formula, symmetry, theory, result
Rb₂TlP, "Amm2, orthorhombic", MACE-MPA-0+D3(BJ) (machine-learned potential), volume of the unit cell (8 atoms) 288.8 Å³; volume per atom 36.11 Å³
TlPbY₁₅Ni₁₅O₅₆, "R3̄m, rhombohedral", r2SCAN+U, volume of the unit cell (hexagonal axes) 2880 Å³; number of formula units Z 3
InBN₂, "Cm, monoclinic", DFT-PBE, volume of the unit cell (Z = 4) 165.5 Å³
TiMoAl2, Pmmm, DFT-PBEsol, volume of the unit cell 60.98 Å³; number of atoms in the cell 4